DFT results

TaCo<sub>6</sub>Ti<sub>5</sub> (space group #65)
functional: r2SCAN meta-GGA
cell volume V (Z = 2): 325.0 Å³

Ca<sub>2</sub>Pt<sub>2</sub>Ga (space group #12)
functional: r2SCAN meta-GGA
unit cell volume: 211.1 Å³
number of formula units Z: 2